Simulation summary

[DFT (r2SCAN)] hexagonal GaPtMg in P63/mmc: relative energy of the half-Heusler phase = 37 meV atom⁻¹